Simulation summary

## Zr4HgF2 [P-3m1]
DFT-r2SCAN results
crystal density: 7.33 g/cm3
energy relative to the most stable decomposition products: 107 meV per atom
cohesive energy (E$_{coh}$): 5.03 eV atom⁻¹
density of states at the Fermi level: 0.27 per eV per atom

## Hf$_{2}$InC MAX phase [P6$_{3}$/mmc]
DFT-r2SCAN results
crystal density: 11.42 g/cm3
energy relative to the most stable decomposition products: -36 meV per atom
cohesive energy (E$_{coh}$): 6.50 eV atom⁻¹
density of states at the Fermi level: 0.23 per eV per atom
experimental value: density 11.57 g/cm³ (theoretical density from lattice parameters)

## ZnMn$_{4}$O$_{5}$ [I$\bar{4}$]
r2SCAN+U results
crystal density: 4.68 g/cm3
energy relative to the most stable decomposition products: 14 meV per atom

## TaBS$_{4}$ [I4$_{1}$/amd]
rev-vdW-DF2 results
crystal density: 5.11 g/cm3
energy relative to the most stable decomposition products: 116 meV per atom

## Th2BP [R-3m]
DFT-r2SCAN results
crystal density: 8.82 g/cm3
energy relative to the most stable decomposition products: 173 meV per atom
cohesive energy (E$_{coh}$): 6.27 eV atom⁻¹
density of states at the Fermi level: 0.33 per eV per atom

## BaAu [Fm$\bar{3}$m]
DFT-r2SCAN results
crystal density: 7.54 g/cm3
cohesive energy (E$_{coh}$): 3.49 eV atom⁻¹
density of states at the Fermi level: 0.64 per eV per atom

## Ga$_{2}$TeS$_{2}$ [Cc]
r2SCAN+rVV10 results
crystal density: 4.54 g/cm3
cohesive energy (E$_{coh}$): 3.57 eV atom⁻¹

## ZnSeO3 [P21/c]
DFT-PBEsol results
crystal density: 4.79 g/cm3
experimental value: ZnSeO3 (α): density 3.94 g/cm³

## MnPdF6 [Fm-3m]
r2SCAN+U results
crystal density: 3.77 g/cm3

## CsHgCl$_{2}$F [I4/mcm]
r2SCAN+rVV10 results
crystal density: 5.35 g/cm3
energy relative to the most stable decomposition products: 30 meV per atom
cohesive energy (E$_{coh}$): 2.73 eV atom⁻¹

## D03 Ni$_{3}$Sb
DFT-PBE results
crystal density: 9.472 g/cm3
avg. NN distance r$_{NN}$: 2.569 Å
cell parameter a: 5.933 Å
mean distance between the antimony site and the 8 closest atoms: 2.569 Å
experimental value: a = 5.96 Å (Fe3Al type (D0_3))

## Sr$_{2}$Ni$_{5}$O$_{12}$ [P$\bar{1}$], NSP calculation
r2SCAN+rVV10 results
crystal density: 4.80 g/cm3
cohesive energy (E$_{coh}$): 4.75 eV atom⁻¹

## WHfSi [I4mm]
DFT-r2SCAN results
crystal density: 12.96 g/cm3
avg. NN distance r$_{NN}$: 2.692 Å
cell parameter a: 3.332 Å
unit-cell parameter c: 9.011 Å
mean distance between the hafnium site and the 10 closest atoms: 2.878 Å

## BaGaSi [P$\bar{6}$m2]
DFT-r2SCAN results
crystal density: 4.87 g/cm3
energy relative to the most stable decomposition products: -38 meV per atom
cohesive energy (E$_{coh}$): 3.74 eV atom⁻¹
density of states at the Fermi level: 0.40 per eV per atom

## LiNpN$_{2}$ [I4$_{1}$/amd]
DFT-r2SCAN results
crystal density: 8.68 g/cm3
cohesive energy (E$_{coh}$): 5.15 eV atom⁻¹
density of states at the Fermi level: 0.36 per eV per atom

## Li$_{2}$GeO$_{3}$ [C2/c]
DFT-r2SCAN results
crystal density: 4.45 g/cm3
energy relative to the most stable decomposition products: -42 meV per atom
cohesive energy (E$_{coh}$): 4.73 eV atom⁻¹
experimental value: Li2GeO3 (Cmc21): density 3.5 g/cm³ (single crystal, 293 K, ultrasonic velocity)